First-principles data

| Compound | Symmetry | Functional | Result |
|---|---|---|---|
| NaAuSiH6 | No. 1 | r2SCAN+rVV10 | m*_DOS,h 3.2 m0; 300 K effective density of valence-band states N_V 1.4e+20 cm^-3; E(VB) − E(VB−1) 0.55 eV |
| C6H6NO6PZn | P21/m | r2SCAN+rVV10 | m*_DOS,h 5.3 m0; 300 K effective density of valence-band states N_V 3.1e+20 cm^-3; E(VB) − E(VB−1) 0.00 eV |
| Li2Mn(SO4)2·2H2O | P21/c | r2SCAN+U+rVV10 | m*_DOS,h 15 m0; 300 K effective density of valence-band states N_V 1.5e+21 cm^-3; energy separation to the next valence band of the same spin 0.00 eV |
| C22H18Cu4I4N4S2 | No. 2 | r2SCAN+rVV10 | m*_DOS,h 5.8 m0; 300 K effective density of valence-band states N_V 3.5e+20 cm^-3; E(VB) − E(VB−1) 0.18 eV |
| arsenic dioxide | No. 2 | r2SCAN+rVV10 | m*_DOS,h 3.9 m0; 300 K effective density of valence-band states N_V 2e+20 cm^-3; E(VB) − E(VB−1) 0.29 eV |
| NpTeCl | No. 59 | r2SCAN+rVV10 | m*_DOS,h 3.0 m0; 300 K effective density of valence-band states N_V 1.3e+20 cm^-3; energy separation to the next valence band of the same spin 0.28 eV |
| Mn2NbTe3 | No. 11 | r2SCAN+rVV10 | m*_DOS,h 1.0 m0; 300 K effective density of valence-band states N_V 2.7e+19 cm^-3; energy separation to the next valence band of the same spin 0.05 eV |
| LiOsCl6 | No. 12 | r2SCAN+rVV10 | m*_DOS,h 3.0 m0; 300 K effective density of valence-band states N_V 1.3e+20 cm^-3; energy separation to the next valence band of the same spin 0.08 eV |
| Ca2Br3Cl | No. 12 | r2SCAN+rVV10 | m*_DOS,h 1.9 m0; 300 K effective density of valence-band states N_V 6.4e+19 cm^-3; E(VB) − E(VB−1) 0.18 eV |
| C12H8FeN4S2 | No. 15 | r2SCAN+rVV10 | m*_DOS,h 9.5 m0; 300 K effective density of valence-band states N_V 7.3e+20 cm^-3; E(VB) − E(VB−1) 0.00 eV |
| Ag2SbBr5 | No. 8 | r2SCAN+rVV10 | m*_DOS,h 5.9 m0; 300 K effective density of valence-band states N_V 3.6e+20 cm^-3; E(VB) − E(VB−1) 0.28 eV |
| (NH4)2Cd3(SO4)3(OH)2·2H2O | No. 36 | r2SCAN+rVV10 | m*_DOS,h 15 m0; 300 K effective density of valence-band states N_V 1.4e+21 cm^-3; E(VB) − E(VB−1) 0.00 eV |